Calculations on rhombohedral Y2LuAlO6 (R-3, no. 148) ((10-10) in-plane biaxial strain of -1%) with DFT (r2SCAN) yield an ε(0) of 19.